Q: What does r²SCAN+rVV10 and r²SCAN give for Ba4ZrSe6 (R-3c)?
A: The hole polaron coupling constant (Froehlich alpha) is 2.91, the hole-polaron binding energy Eb is 74 meV, the hole-polaron mass m_pol is 3.7 mₑ and the ⟨ħω_LO⟩ is 24 meV.